Computed values

ZrGeTe3Se (Cmc21) by r²SCAN+rVV10 => E_exfol 23.6 meV Å⁻², exfoliation energy 86 meV per atom, monolayer ionization potential 4.77 eV, 1L electron affinity 3.92 eV
Hf3PtS3Se5 (P3m1), +2% biaxial strain in the (0001) plane by r²SCAN+rVV10 => V/N 23.8 A^3/atom
Sr2P4O12·6H2O (P-1) by r2SCAN => band gap pressure coefficient 81.8 meV/GPa, computed bandgap volume deformation potential α_V -3.39 eV, computed direct band gap deformation potential ∂E_g,dir/∂ln V -2.44 eV, bulk modulus under hydrostatic loading 41.4 GPa
PtCrO2 (R-3m) by r²SCAN+U => average net Bader charge per Pt atom 0.47 e, average net Bader charge per Cr atom 1.84 e, average net Bader charge per O atom -1.16 e